First-principles data

According to PBEsol, Ba1 O3 Te1 in P21/m has a lowest optical-branch frequency at the BZ center (negative for an imaginary mode) of 42.56 cm^-1. According to r²SCAN+U, Rb3U2O7 (rubidium uranium oxide) in Cmcm has a spin contribution to the total magnetic moment with SOC of 0.94 μB per formula unit. At the HSE06 level, K3TiCl6 (potassium titanium chloride) in P21/c shows a calculated energy band gap of 2.8 eV. At the r²SCAN+rVV10 level, Ge1 Te4 Zn2 in I-42m (temperature: 300 K) shows a frequency below which phonons contribute 50% of κL in 100 nm grains of 37 cm^-1 and a frequency below which phonons contribute 90% of κL in 100 nm grains of 70 cm^-1. According to r2SCAN, Pt3In2As (platinum indium arsenide) in Cmcm has a DOS(EF) (with SOC) of 0.35 per eV per atom. According to r²SCAN+rVV10, Ra(100) [Im-3m] with a Li(100) [Im-3m] overlayer has a work of separation W_sep of 0.600 J m⁻², a shortest interfacial contact distance of 3.43 angstrom and a contact potential difference (CPD) of 0.744 eV. According to r2SCAN, the Ca-Cu-In compound Ca3Cu2In3 in C2/m (remark: metallic, and in good metals electrons carry most of the heat) has a ratio of bulk to shear moduli (K/G) of 2.09, a compressional wave velocity of 3.74 km/s, a shear wave velocity of 2.02 km/s, a Debye sound velocity vD of 2.26 km/s, a Debye temperature (ΘD) of 231 K and a glass limit of κ_lat of 0.51 W m-1 K-1. According to r²SCAN shifted to the HSE06 gap + SOC, PbHClF2 in P21/m has a refractive index along the b axis at 589 nm of 1.93, a principal refractive index at 589 nm (axis nearly normal to the ab plane) of 1.98 and a n (λ = 589 nm, E at 5° to a) of 2.07. At the r²SCAN+rVV10 level, the (110) surface of Pa-Hf-Tc compound PaHfTc2 in Fm-3m shows a workfunction of 4.0 eV. At the r²SCAN+rVV10 level, Rb3AlP2 in Ibam shows a convex hull distance ΔE_hull of 12 meV/atom, a cohesive energy of 2.82 eV atom⁻¹ and a density of 3.06 g/cm³. According to r2SCAN, TiCoNiSi in F-43m has an unscreened Drude plasma energy of 1.33 eV, a ħω of the lowest plasmon of 19.07 eV, a solar absorptance of an opaque sample of 49 %, a luminous transmittance of a 10 nm thick film of 31 % and an average interband ε₂ between 800 and 2500 nm of 37. According to r²SCAN+U shifted to the HSE06 gap, InGaVF6 (indium gallium vanadium fluoride) in P312 has a zero-frequency electronic refractive index of 1.60, a high-frequency dielectric constant of 2.55, a RI at 589 nm of 1.63, a birefringence in the long-wavelength limit of 0.014, a birefringence at a wavelength of 589 nm of 0.018 and an Abbe no. of 26. At the r²SCAN with HSE06 band edges level, Fe3Ge/ZnO(0001) (remark: this method failed its lab check) shows a Schottky barrier Φn of -0.32 eV and a Schottky barrier Φp of 2.82 eV. At the r2SCAN level, ZrNi3Si2 (zirconium nickel silicide) in C2/m shows a second-order elastic constant C44 of 114 GPa, a second-order elastic constant C55 of 83.1 GPa, a second-order elastic constant C66 of 99.9 GPa, a second-order elastic constant C15 of 9.2 GPa, a second-order elastic constant C25 of 11.7 GPa and a second-order elastic constant C35 of -16.9 GPa. At the r²SCAN+rVV10 level, Tl2U2HfTe6 (thallium uranium hafnium telluride) in C2/m shows a magnitude of the U spin magnetic moment with spin-orbit coupling of 2.54 μB and a spin contribution to the total magnetic moment with SOC of 5.78 μB per formula unit. At the r2SCAN level, FeCo4Al3 in P4/mmm shows a minimum site-exchange energy of two unlike atoms of 0.15 eV.